DFT results

## NbTaAs2P2 in No. 8
SOGGA results
unit-cell volume: 197.1 Å³
number of atoms in the cell: 12

## Sn3VSe8 in No. 164
rev-vdW-DF2 results
unit-cell volume (Z = 1): 293.6 Å³

## Al6Pt3NiRu2 in No. 8
DFT (PBEsol) results
unit-cell volume: 322.2 Å³
number of atoms in the cell: 24

## RhLaAsO in No. 129
DFT (PBEsol) results
unit-cell volume: 140.9 Å³
number of formula units Z: 2

## Pd2ZrTe4 in P-3m1
r²SCAN+rVV10 results
unit-cell volume (Z = 1): 165.2 Å³

## tripotassium phosphide in No. 194
DFT (PBEsol) results
unit-cell volume: 269.7 Å³
number of formula units Z: 2

## Zn2Hg3CdSe6 in No. 156
DFT (r2SCAN) results
unit-cell volume: 324.6 Å³
number of formula units Z: 1

## Ag3Cs3Sb2 in No. 166
DFT (PBEsol) results
unit-cell volume (hexagonal axes): 854.6 Å³
number of atoms in the cell: 24

## bcc niobium metal
GFN1-xTB (tight binding) results
unit-cell volume (2 atoms): 38.16 Å³

## BST 50/50 in No. 225
DFT (PBE) results
unit-cell volume (40 atoms): 506.4 Å³
volume per atom: 12.66 Å³

## InBi2Na3S6 in No. 12
DFT (r2SCAN) results
unit-cell volume: 551.8 Å³
number of formula units Z: 2
volume per atom: 22.99 Å³

## LiAg3 in I4/mmm
AM05 results
unit-cell volume (Z = 2): 129.4 Å³

## InNdOSe2 in No. 129
BEEF-vdW results
unit-cell volume: 230.7 Å³
number of formula units Z: 2

## CuK2O3 in No. 36
DFT (r2SCAN) results
unit-cell volume: 440.6 Å³
number of atoms in the cell: 24
volume per atom: 18.36 Å³

## Ru3CoNiAl5 in P4mm
r²SCAN+rVV10 results
unit-cell volume: 125.6 Å³
number of atoms in the cell: 10

## PbSbO2Cl in Cmcm
HSE06+D3 results
unit-cell volume (Z = 4): 361.2 Å³